Computed values

crystal, symmetry, functional, remark, "electronic mean free path ℓ (300 K, phonon scattering only) [nm]", phonon contribution to the electrical resistivity at 300 K [μΩ-cm]
Fe-Co-Ni compound FeCoNi₂, "P4₂/mmc, #131", "phonons alone in PBEsol, with the spins held in order, at 300 K", -, 69.8, 2.09
Mn-Sn compound MnSn₂, "I4/mcm, #140", "phonons alone in PBEsol, with the spins held in order, at 300 K", relaxed again to a volume 10% smaller than its try's, 4.4, 57.45